crystal	symmetry	functional	total spin moment [μB per formula unit]
CoPt2RuSi4	Pm	LDA (VWN)	0.00